Ba2VO(PO4)2 in C2/c, monoclinic, XPS V 2p signal, reference: vanadium, in space group 229 | r2SCAN meta-GGA | initial state part of the shift 1.21 eV
La3MgIr2 in Ibam, orthorhombic, XPS La 3d signal, reference: fcc lanthanum, in space group 225 | r2SCAN meta-GGA | initial state part of the shift -0.52 eV
rock-salt LaBi, XPS La 3d signal, reference: fcc lanthanum, in space group 225 | r2SCAN meta-GGA | initial state part of the shift 0.11 eV
BaV10O15 in Cmce, V 2p core level, reference: vanadium, in space group 229 | r2SCAN meta-GGA | initial state part of the shift 0.29 eV
alpha-La2W2O9, XPS La 3d signal, reference: fcc lanthanum, in space group 225 | r2SCAN meta-GGA | initial state part of the shift -2.93 eV